Computed values

PBEsol predicts that SnCu2SeS2 [C2/m] has a Cu-site bond length averaged over the 4 nearest neighbours of 2.327 angstrom.